DFT results

Crystal & Symmetry & Method & Remark & Result \\
\hline
KDy(CO3)2 & C2/c & r2SCAN & - & Pugh ratio (K/G) 2.30; longitudinal wave velocity 4.94 km s⁻¹; transverse sound velocity 2.59 km s⁻¹; average elastic wave velocity v_m 2.90 km s⁻¹; characteristic Debye temperature Θ 367 K; κ_L,min 1.0 W/mK \\
V5Cr4Au & P4/mmm, #123 & r2SCAN & - & incompressibility 135 GPa \\
Sn3PoS8 & R-3m, #166 & r2SCAN+rVV10 & - & E above hull 10 meV per atom; cohesive energy E_c 3.51 eV/atom; D_calc 4.70 g/cm³; formation energy per atom including spin-orbit coupling -0.350 eV/atom \\
Ba4Te3O & Pm-3m, #221 & revPBE0 & doubtful: it includes the strain energy of another functional's geometry & mixing energy relative to BaO and BaTe in the Fm-3m structure 323.3 meV per atom \\